According to r2SCAN, monoclinic Mg2Sn9O13 (space group No. 12) has a formation energy of -1.7 eV/atom.

According to r2SCAN, orthorhombic Sr2Ca3Mg3 (space group No. 71) has a formation energy of 0.0 eV/atom.

According to PBEsol, AgInTe2 (space group I-42d) has a formation energy of -0.2 eV/atom. Experimentally, it has a formation enthalpy of -123 kJ/mol.

According to r2SCAN, MgCo6AsP3 (space group Amm2) has a formation energy of -0.5 eV/atom.